RbAmTe2 (R-3m); r²SCAN+rVV10; Am–Te nearest-neighbor distance: 3.16 Å; Rb–Te nearest-neighbor distance: 3.64 Å
hexagonal Li2GeMo3O8 (P63mc); r²SCAN+U; Li–O nearest-neighbor distance: 1.82 Å; Ge–O nearest-neighbor distance: 1.89 Å; Mo–O nearest-neighbor distance: 2.00 Å
CrMnB4 (Immm); r2SCAN meta-GGA; nearest-neighbour B–B distance: 1.74 Å; Cr–B nearest-neighbor distance: 2.29 Å; Mn–B nearest-neighbor distance: 2.30 Å
CaC2-type SrC2; r2SCAN meta-GGA; nearest-neighbour C–C distance: 1.25 Å; Sr–C nearest-neighbor distance: 2.78 Å
monoclinic TiCl4·5H2O (C2/c); r²SCAN+rVV10; O–H nearest-neighbor distance: 0.97 Å; Ti–O nearest-neighbor distance: 2.02 Å; H–Cl nearest-neighbor distance: 2.23 Å; Ti–Cl nearest-neighbor distance: 2.29 Å
orthorhombic Ba5In4Te4S7 (Imm2); r²SCAN+rVV10; In–S nearest-neighbor distance: 2.43 Å; In–Te nearest-neighbor distance: 2.80 Å; Ba–S nearest-neighbor distance: 3.11 Å
orthorhombic Y5FeAg2 (Pbam); r2SCAN meta-GGA; Y–Fe nearest-neighbor distance: 2.61 Å; Y–Ag nearest-neighbor distance: 2.99 Å
orthorhombic Pd8Sn2Sb (Immm); r2SCAN meta-GGA; Pd–Sn nearest-neighbor distance: 2.66 Å; Pd–Sb nearest-neighbor distance: 2.77 Å
orthorhombic Ca3Pd3Sn (Cmcm); r2SCAN meta-GGA; nearest-neighbour Pd–Pd distance: 2.68 Å; Pd–Sn nearest-neighbor distance: 2.69 Å; Ca–Pd nearest-neighbor distance: 3.07 Å
rhombohedral WAl5 (R-3c); r2SCAN meta-GGA; nearest-neighbour Al–Al distance: 2.71 Å; W–Al nearest-neighbor distance: 2.72 Å
monoclinic Ca2Al2SiO7 (P21); r2SCAN meta-GGA; Si–O nearest-neighbor distance: 1.60 Å; Al–O nearest-neighbor distance: 1.71 Å; Ca–O nearest-neighbor distance: 2.38 Å
RaLa3Sc4O11(OH) (Pm); r2SCAN meta-GGA; O–H nearest-neighbor distance: 0.97 Å; Sc–O nearest-neighbor distance: 2.01 Å; La–O nearest-neighbor distance: 2.39 Å; Ra–O nearest-neighbor distance: 2.63 Å
tetragonal La2Ir3AgGa4 (P-4m2); r2SCAN meta-GGA; Ir–Ga nearest-neighbor distance: 2.49 Å; Ag–Ga nearest-neighbor distance: 2.55 Å; La–Ir nearest-neighbor distance: 3.28 Å
orthorhombic Ti5MnFe6 (Immm); r2SCAN meta-GGA; Ti–Fe nearest-neighbor distance: 2.53 Å; Mn–Fe nearest-neighbor distance: 2.60 Å
monoclinic Ba3B2S6 (C2/c); r²SCAN+rVV10; B–S nearest-neighbor distance: 1.82 Å; Ba–S nearest-neighbor distance: 3.17 Å
rhombohedral Sc2Cu7 (R-3m); r2SCAN meta-GGA; nearest-neighbour Cu–Cu distance: 2.43 Å; Sc–Cu nearest-neighbor distance: 2.80 Å
Hf4GeP (P4/mcc); r2SCAN meta-GGA; nearest-neighbour Ge–Ge distance: 2.65 Å; nearest-neighbour P–P distance: 2.65 Å; Hf–P nearest-neighbor distance: 2.73 Å
BaCu2Si2O7 (Pnma); r²SCAN+U; Si–O nearest-neighbor distance: 1.61 Å; Cu–O nearest-neighbor distance: 1.92 Å; Ba–O nearest-neighbor distance: 2.72 Å
A15 Nb3Ga (Pm-3n); r2SCAN meta-GGA; nearest-neighbour Nb–Nb distance: 2.58 Å; Nb–Ga nearest-neighbor distance: 2.89 Å
La2MgIr3Sn4 (P-4m2); r2SCAN meta-GGA; Ir–Sn nearest-neighbor distance: 2.61 Å; Mg–Sn nearest-neighbor distance: 2.75 Å; La–Ir nearest-neighbor distance: 3.42 Å
tetragonal CrPd14Ge (P4/mmm); r2SCAN meta-GGA; Pd–Ge nearest-neighbor distance: 2.71 Å; nearest-neighbour Pd–Pd distance: 2.71 Å; Cr–Pd nearest-neighbor distance: 2.72 Å
V5W4Pd (P4/mmm); r2SCAN meta-GGA; V–W nearest-neighbor distance: 2.61 Å; V–Pd nearest-neighbor distance: 2.70 Å
orthorhombic K3ClF2 (Immm); r²SCAN+rVV10; K–F nearest-neighbor distance: 2.52 Å; K–Cl nearest-neighbor distance: 3.27 Å
Ca2MnAl2Si4BO16 (P-1); r²SCAN+U; B–O nearest-neighbor distance: 1.43 Å; Si–O nearest-neighbor distance: 1.59 Å; Al–O nearest-neighbor distance: 1.84 Å; Mn–O nearest-neighbor distance: 2.03 Å; Ca–O nearest-neighbor distance: 2.26 Å